Computed values

formula  symmetry  case  method  remark  empty surface states below conduction bottom [eV]  tensile surface stress averaged over directions [N/m]
beta-Cu<sub>2</sub>P<sub>2</sub>O<sub>7</sub>  -  (001) surface plane, top layer a half-occupied layer of Cu, then 2 O  DFT-r2SCAN  -  0.16  -1.5
SrHf<sub>4</sub>(AsO<sub>4</sub>)<sub>6</sub>  #148  (0001) surface plane, top layer Hf, then 3 O  DFT-r2SCAN  -  0.40  1.5
Ba<sub>3</sub>Ga<sub>2</sub>N<sub>4</sub>  #52  (111) surface plane, top layer Ba, then Ga and N  DFT-r2SCAN  -  0.91  1.0
α-SeO<sub>2</sub>  -  (201) surface plane, top layer O, then Se  r2SCAN+rVV10  -  0.20  0.6
Ca<sub>3</sub>BN<sub>3</sub>  #123  (100) surface plane, top layer a half-occupied layer of Ca<sub>2</sub>N, then CaBN<sub>2</sub>  DFT-r2SCAN  The ionisation energy lies outside the usual range, so it may be wrong  0.51  0.3
ZnSnAsP  #24  (011) surface plane, top layer a half-occupied layer of As, then Zn  DFT-r2SCAN  -  0.12  1.5
B1 MgO  -  (100) surface plane, top layer MgO, then MgO  DFT-r2SCAN  -  1.35  3.5
ZnBe<sub>2</sub>S<sub>3</sub>  #43  (100) surface plane, top layer S, then ZnBe<sub>2</sub>S  DFT-r2SCAN  -  0.14  0.4
CuNi<sub>2</sub>(PO<sub>4</sub>)<sub>2</sub>  #14  (011) surface plane, top layer Ni, then a half-occupied layer of O and O  r2SCAN+U  -  0.12  0.0